Simulation summary

We ran r2SCAN+rVV10 on Mg2Al2Se4S (P-3m1) and found that its lattice thermal conductivity in r2SCAN with dispersion forces at 300 K in the best direction is 7.7 W/(m K).